First-principles data

| Formula | Space group | Case | Theory | Valence band maximum below the vacuum level [eV] |
|---|---|---|---|---|
| BeSe | P63/mmc | (10-10) surface, ending in Se over 2 Be, from the bulk band edges | r2SCAN meta-GGA | 5.75 |
| (001)-oriented SnAu$_2$BaS$_4$ surface | C222$_1$ | half a plane of Ba termination above S, from the bulk band edges | r2SCAN+rVV10 | 3.94 |
| (100)-oriented SnSrS$_2$ surface | Pmn2$_1$ | 10.4 Å film | WC | 3.84 |
| C14H12CdN8S2 | P-1 | (011) surface, ending in H (out of HN) over H (out of CH), H, C (out of CS) and H, from the bulk band edges | HSE06 hybrid DFT | 6.31 |
| Mg$_2$BN$_2$Br | - | (010)-oriented film, about 10 Å thick, with Al for the outermost B | DFT (PBEsol) | 5.03 |
| AgTl2CrCl6 | C2/m | (010) surface, 10.3 Å film | HSE06 hybrid DFT | 7.52 |
| ordered AgTe0.5Se0.5S | Cc, No. 9 | (11-1) face, outermost layer Ag0.5Se (out of AgSe), subsurface Ag, from the bulk band edges | HSE06 hybrid DFT | 5.86 |
| Ca2Pt3O8 | R-3m | (20-25) surface, ending in Ca over O, from the bulk band edges | HSE06 hybrid DFT | 5.55 |
| MnPSe$_3$ (manganese phosphorus triselenide) | R$\bar{3}$ | (01$\bar{1}$2)-oriented surface, P termination above 2 Se, from the bulk band edges | HSE06 hybrid DFT | 6.27 |
| (110)-oriented CrRb$_3$H$_6$ surface | Fm$\bar{3}$m | 12.3 Å film | r2SCAN meta-GGA | 3.65 |
| (100)-oriented β-NaFeO2-type zinc germanium nitride surface | - | ZnGeN$_2$ termination above ZnGeN$_2$, from the bulk band edges | r2SCAN meta-GGA | 6.14 |
| (100)-oriented Ti$_2$ZrPb$_3$O$_9$ surface | Pmm2 | ZrTi$_2$O$_6$ termination above Pb$_3$O$_3$, from the bulk band edges | r2SCAN meta-GGA | 5.36 |